Calculations on monoclinic CeNbO4 with r2SCAN (remark: the magnetic order is undecided) yield a total spin moment of 1.00 μB/formula unit. With HSE06+D3, we obtain for SnAsSe (Pnna) a net moment of 0.00 μB/formula unit. With vdW-DF-cx, we obtain for C15 TaV2 a magnetic moment of 0.00 μB per formula unit. With HSE06, we obtain for TbMoO4F (P21/c) (remark: 4f moments left out) a total magnetic moment of 0.00 μB per formula unit. With r2SCAN, we obtain for RbBF4 (P4/nbm, No. 125) a magnetic moment per formula unit of 0.00 μB. Calculations on Na2Si2O5 (Ccc2, No. 37) with r2SCAN yield a total magnetic moment per formula unit of 0.00 μB. With r2SCAN, we obtain for KGdPt6B2 (P6/mmm) a net magnetic moment per formula unit of 7.16 μB. Calculations on CaFe2Sb3O8 (Ama2) with r2SCAN yield a net magnetic moment per formula unit of 0.00 μB.